Computed values

r2SCAN+U gives the lithium copper oxide LiCuO₂ (space group P2₁/c, No. 14) a net magnetic moment of 0.00 μB per formula unit.
r2SCAN+U predicts that CuTa16Mo7O48 (space group C2/m) (remark: the magnetic order is undecided) has a net moment of 0.00 μB/formula unit.
AM05+SOC predicts that intermetallic Cr₇Ni (space group Im3̄m, No. 229) (remark: another spin order may be lower) has a total spin moment of 0.82 μB per formula unit.
r²SCAN predicts that intermetallic TaNi₂Ru (space group P4/mmm, No. 123) has a net moment per formula unit of 0.54 μB.
r²SCAN gives intermetallic MnFe₂CoBe₈ (space group P4̄m2, No. 115) a magnetic moment per formula unit of 8.49 μB.
HSE gives CuMoO₄ (copper molybdate) (space group Cmcm, No. 63) (remark: other calculations of this phase find no net moment) a total spin moment of 1.00 μB/formula unit.
r2SCAN+U gives the cesium manganese fluoride Cs₄Mn₃F₁₀ (space group I4/mmm, No. 139) a net magnetic moment of 0.00 μB per formula unit.
GGA-PBE gives Ca2NH (space group Fd-3m) a total magnetic moment per formula unit of 0.00 μB.